Calculated properties

Formula & Space group & Theory & Result \\
\hline
tetragonal K$_2$PaUS$_6$ & P4/mmm, #123 & r²SCAN+rVV10 & n(K 3p) per atom summed over filled states 6.0; occupied K 3p band centre relative to the VBM -13.32 eV; n(Pa 6d) per atom summed over filled states 2.8; n(Pa 5f) per atom summed over filled states 1.7; occupied Pa 5f band centre relative to the VBM -1.66 eV; n(U 6d) per atom summed over filled states 2.7 \\
SrPd2 & P63/mmc & DFT (r2SCAN) & n(Pd 4d) per atom summed over filled states 9.5; occupied Pd 4d band center relative to the Fermi level -2.59 eV \\
tetragonal Pt$_9$Zn$_2$Sn & P4/mmm, #123 & DFT (r2SCAN) & n(Sn 5p) per atom summed over filled states 2.5; occupied Sn 5p band center relative to the Fermi level -5.22 eV \\
monoclinic CrPTeS$_3$ & C2/m, #12 & r²SCAN+rVV10 & n(Cr 3d) per atom summed over filled states 4.8; occupied Cr 3d band centre relative to the VBM -2.10 eV; n(P 3p) per atom summed over filled states 2.9; n(Te 5s) per atom summed over filled states 1.8; occupied Te 5s band centre relative to the VBM -10.85 eV; n(Te 5p) per atom summed over filled states 4.2 \\